First-principles data

With a device simulation on DFT inputs, we obtain for Hg2TeO5 [Pna21] (wavelength: 248, thickness: 2000, diameter: 50, bias: 3, gap: HSE06, bands: semilocal, electron mobility: 100, permittivity: 15) (remark: with an input set by hand) a mobility of electrons in the photodiode of 100.0 cm²/(V s).
Calculations on orthorhombic NbICl$_3$ [Immm] with AMSET (on r2SCAN's bands) yield a mobility of electrons in the photodiode of 2.1 cm²/(V s) and a mobility of holes in the photodiode of 0.3 cm²/(V s).
Calculations on La3Ga5O12 [Ia-3d] (wavelength: 213, thickness: 1200, diameter: 40, bias: 3, gap: HSE06, bands: semilocal) with AMSET (on r2SCAN's bands) yield a mobility of electrons in the photodiode of 122.1 cm²/(V s) and a mobility of holes in the photodiode of 4.3 cm²/(V s).
Calculations on MgCd2S3 [Cmc21] with AMSET (on r2SCAN's bands) yield a mobility of electrons in the photodiode of 148.6 cm²/(V s) and a mobility of holes in the photodiode of 7.8 cm²/(V s).
With AMSET (on r2SCAN's bands), we obtain for hexagonal AlScO$_3$ [P6$_3$cm] (wavelength: 193, thickness: 2000, diameter: 50, bias: 3, gap: HSE06, bands: semilocal) a mobility of electrons in the photodiode of 7.6 cm²/(V s) and a mobility of holes in the photodiode of 22.1 cm²/(V s).
Calculations on monoclinic SnGaLaSrO$_6$ [Pc] (wavelength: 193, thickness: 2000, diameter: 50, bias: 3, gap: HSE06, bands: semilocal) with AMSET (on r2SCAN's bands) yield a mobility of electrons in the photodiode of 73.0 cm²/(V s) and a mobility of holes in the photodiode of 5.4 cm²/(V s).
Calculations on tetragonal AlGaHgSiAs$_4$ [I$\bar{4}$] (wavelength: 940, thickness: 600, diameter: 5, bias: 1.2, gap: HSE06, bands: hse06) with AMSET (on HSE06's bands) yield a mobility of electrons in the photodiode of 2198.2 cm²/(V s) and a mobility of holes in the photodiode of 224.6 cm²/(V s).